DFT results

A (0001) slab of Zr8O2N7 [R-3m, no. 166] was studied in r²SCAN, where its work function equals 3.8 eV.
Within r²SCAN, a (210) slab of Al2MnLi [Fm-3m, no. 225] is found to have a work function of 3.7 eV.